{"compound": "weberite-type La3NbO7", "space_group": "Pnma", "method": "r2SCAN", "bulk modulus [GPa]": 111}
{"compound": "PtSnSe", "space_group": "Pca2_1", "system": "(1 0 0) surface, top layer SnSe, then 2 Pt, from the bulk band edges", "method": "HSE06", "surface electron affinity [eV]": 4.62}
{"compound": "AgHgAt2", "space_group": "P-1", "method": "r2SCAN+rVV10", "formation energy [eV per atom]": -0.16}
{"compound": "HfCu6Ga6", "space_group": "Immm", "method": "r2SCAN", "states at the Fermi level per eV per atom of its element (Hf 5d)": 0.69, "states at the Fermi level per eV per atom of its element (Cu 3d)": 0.069, "states at the Fermi level per eV per atom of its element (Ga 4s)": 0.035, "states at the Fermi level per eV per atom of its element (Ga 4p)": 0.20}